First-principles data

Q: What does HSE06+D3(BJ) give for ordered Hf0.5Ti0.5Se2 (C2/m, no. 12)?
A: The cell volume V is 264.1 Å³ and the number of atoms in the cell is 12.

Task: estimate the r2SCAN+rVV10 result for B2 YAu.
Answer: cell volume V 45.44 Å³ and number of formula units Z 1

Task: estimate the PET-MAD-S 1.6 (machine-learned potential) result for AuCd2AlSe4 (I-42m, no. 121).
Answer: cell volume V (16 atoms) 423.0 Å³

Task: estimate the PBEsol result for Fe2Co2Al3Si (P4/mmm, no. 123).
Answer: cell volume V 88.99 Å³ and number of atoms in the cell 8

Q: What does PBE+D3(BJ) give for In3GaSe4 (P3m1, no. 156)?
A: The cell volume V is 448.6 Å³, the number of formula units Z is 2 and the volume per atom is 28.04 Å³.

Task: estimate the r2SCAN+D3(BJ) result for ZrSe2 (zirconium diselenide) (P2_1/c, no. 14).
Answer: cell volume V (Z = 4) 278.7 Å³

Q: What does HSE06 give for NbIr (P2/m, no. 10)?
A: The cell volume V (6 atoms) is 94.25 Å³ and the volume per atom is 15.71 Å³.

Q: What does LDA give for ZrB12 (zirconium dodecaboride) (Fm-3m, no. 225)?
A: The cell volume V (52 atoms) is 389.6 Å³.

Task: estimate the vdW-DF2 result for bcc sodium.
Answer: cell volume V (2 atoms) 70.94 Å³

Task: estimate the PBEsol result for BaAgP (P6_3/mmc, no. 194).
Answer: cell volume V 150.1 Å³ and number of atoms in the cell 6

Task: estimate the HSE06+D3 result for bromoform (CHBr3) (P6_3, no. 173).
Answer: cell volume V (10 atoms) 265.9 Å³

Task: estimate the r2SCAN result for MoPt5 (Cmmm, no. 65).
Answer: cell volume V (Z = 2) 183.6 Å³